Simulation summary

Calculations on calcium ferrite-type CaAl2O4 (space group Pnma, #62) with diffusion Monte Carlo on cohesion (with LDA's fixed nodes) yield an atomisation energy per atom calculated with diffusion QMC of 6.17 eV atom⁻¹.